[MACE-MPA-0 (machine-learned potential)] monoclinic SbGaAs2 (Cm): unit cell volume = 652.4 Å³, number of formula units Z = 6
[SevenNet-0+D3(BJ) (machine-learned potential)] SbSeCl (P21/m): volume of the conventional unit cell = 162.0 Å³, number of formula units Z = 2
[r²SCANh] BaAgTeF (P4/nmm): unit cell volume (Z = 2) = 200.2 Å³
[r²SCAN] cubic Rh3LaC (Pm-3m): unit cell volume = 76.20 Å³, number of atoms in the cell = 5